| Formula | Symmetry | Method | Result |
|---|---|---|---|
| AlAs4GaIn2 | No. 25 | PET-OMAD-S (machine-learned potential) | volume of the conventional unit cell 203.3 Å³; number of formula units Z 1 |
| C2Nb3P2Ti | No. 156 | r2SCAN meta-GGA | unit cell volume 107.0 Å³; number of formula units Z 1; volume per atom 13.37 Å³ |
| PbWSSe3 | Pm | r2SCAN+rVV10 | cell volume (6 atoms) 148.4 Å³ |
| Cl6In2Zr | No. 164 | SevenNet-l3i5 (machine-learned potential) | unit cell volume (Z = 1) 292.7 Å³ |
| HfMoSe4 | No. 164 | vdW-DF3-opt2 | volume of the conventional unit cell (12 atoms) 264.8 Å³ |
| BiNiPdSb | No. 156 | PET-OMat-S (machine-learned potential) | volume of the unit cell 81.47 Å³; number of atoms in the cell 4 |
| InGa4P4Sb | R3m | MACE-MPA-0 (machine-learned potential) | volume of the unit cell (hexagonal axes) 711.3 Å³; number of formula units Z 3 |
| antifluorite K2Se | Fm-3m | r2SCAN meta-GGA | conventional cell volume 453.7 Å³; number of atoms in the cell 12 |
| Ca2PtIn | Amm2 | r2SCAN meta-GGA | volume of the unit cell (Z = 2) 214.2 Å³; volume per atom 26.77 Å³ |
| CrF5Rb2 | No. 123 | HSE03 | volume of the conventional unit cell 155.4 Å³; number of atoms in the cell 8; volume per atom 19.42 Å³ |
| Tl2SiS3 | P-1 | r2SCAN+rVV10 | cell volume 310.0 Å³; number of formula units Z 2; volume per atom 25.83 Å³ |
| ZrTaV2N4 | R-3m | PET-OMAD-S (machine-learned potential) | volume of the conventional unit cell (hexagonal axes) 234.8 Å³; number of formula units Z 3 |